Computed values

Crystal & Space group & Case & Functional & Remark & Result \\
\hline
AuBa$_2$O$_4$ & I4/mmm & - & DFT (r2SCAN) & - & density 7.76 g/cm³; energy above competing phases 61 meV/atom; cohesive energy 4.49 eV/atom; states at Fermi level 0.08 per eV per atom \\
MoP$_2$ & C2/m & - & DFT (LDA) & - & volume 14.2 Å³ per atom \\
Cu$_2$SrTe$_2$ & P$\bar{3}$m1 & - & BEEF-vdW & - & lowest optical phonon at the zone centre (negative if imaginary) 36.16 cm⁻¹ \\
IrYGe & P$\bar{6}$2m & - & DFT (r2SCAN) & - & permittivity at 633 nm (ε1) 1.9; permittivity at 633 nm (ε2) 12 \\
Ga$_2$NiFe$_4$ & R$\bar{3}$m & - & DFT (r2SCAN) & - & elastic constant (C11) 297 GPa; elastic constant (C12) 108 GPa; elastic constant (C13) 78.9 GPa; elastic constant (C33) 315 GPa; elastic constant (C44) 64.9 GPa; elastic constant (C14) 40.5 GPa \\
Ca2LaNi4In2 & C2/m & - & DFT (r2SCAN) & - & permittivity at 633 nm (ε1) -4.2; permittivity at 633 nm (ε2) 17 \\
Cd4Sn3Se2Te5 & R3m & - & PET-OMat-S (machine-learned potential) & - & energy of formation -0.33 eV per atom \\
β-PtO2 & Pnnm & - & DFT (r2SCAN) & - & mean on site force constant (Pt) 648 N/m; mean on site force constant (O) 297 N/m \\
ZnIr$_3$ & Cmmm & - & mBEEF & - & volume 13.6 Å³ per atom \\
Y$_3$SbSe$_2$ & Immm & - & r²SCAN+rVV10 & - & interband ε2 (3 eV) 5.6; interband ε2 (5 eV) 7.1 \\
In$_2$BaF$_8$ & C2/m & calculated at 300 K & DFT (r2SCAN) & - & frequency below which heat is carried (50%) 61 cm-1; frequency below which heat is carried (90%) 194 cm-1 \\
Cu$_2$IBr & I$\bar{4}$2d & - & r²SCAN+rVV10 & - & energy of formation -0.23 eV per atom \\
Ga$_2$AgPt$_9$ & P4/mmm & - & DFT (r2SCAN) & - & states at the Fermi level 0.94 per eV per atom \\
BaIn4 & I4/mmm & dilute Sn solute & DFT (r2SCAN) & it replaces In; with a chemical potential of -0.3 eV for the replaced atom & heat of solution from its element -0.11 eV \\
Al$_3$Cu$_2$PdSc$_3$ & P$\bar{6}$2m & - & DFT (r2SCAN) & - & mean Bader basin volume (Sc) 11.5 Å³; mean Bader basin volume (Pd) 29.8 Å³; mean Bader basin volume (Cu) 23.9 Å³; mean Bader basin volume (Al) 13.5 Å³ \\
La15Cu16AuO48 & Cm & - & r²SCAN+U & - & volume 11.7 Å³ per atom \\
Bi$_4$Pd$_{15}$V & P4/mmm & - & DFT (r2SCAN) & - & site moments (V) 1.96 μB \\
AlHg$_2$AgTe$_4$ & I$\bar{4}$2m & H interstitial defect (H$_{\mathrm{i}}$), at the chemical potential limit most favorable to the defect & r²SCAN+rVV10 with HSE06 band edges & - & formation energy with Fermi level in mid gap 1.46 eV \\
Cu$_2$AgKBr$_4$ & I222 & - & vdW-DF3-opt2 & - & energy of formation -0.81 eV per atom \\
Y2NiGa8 & P4/mmm & - & DFT (r2SCAN) & - & electrons per atom (filled shells, Ga 4p) 2.0; band centre from the Fermi level (filled shells, Ga 4p) -3.59 eV \\
CrMoW$_2$ & Fm$\bar{3}$m & fixed V$_2$MoCr cell & DFT-PBEsol & - & net moment 0.00 μB per atom \\
Bi$_2$CaBa$_2$ & Cmc2$_1$ & positive charge carriers (holes) & HSE06+SOC & - & Seebeck coefficient at 600 K (doping 1e+18 per cm³) 569 μV/K; Seebeck coefficient at 600 K (doping 1e+19 per cm³) 373 μV/K; Seebeck coefficient at 600 K (doping 1e+20 per cm³) 190 μV/K; Seebeck coefficient at 600 K (doping 1e+21 per cm³) 57 μV/K \\
ZrCdNa$_2$O$_4$ & P2/c & - & hybrid DFT (HSE06) & - & calculated band gap 4.33 eV \\
CuCo$_5$Hf$_6$ & Immm & - & DFT (r2SCAN) & - & states at Fermi level with spin-orbit coupling 0.42 per eV per atom; cohesive energy with spin-orbit coupling 5.62 eV/atom \\